First-principles data

According to r2SCAN meta-GGA, Fe3Ti3Ge2Si [P-62m] has a bulk modulus K of 149 GPa.
At the HSEsol level, Ga2CuLiSe3S [P1] shows a bulk modulus K of 59 GPa.
According to r2SCAN+rVV10, GaHg2LiS4 [I-4] has a bulk modulus K of 55 GPa.
At the r2SCAN+U+rVV10 level, C8H16Mn3N6O16 [P-1] shows a bulk modulus K of 33 GPa.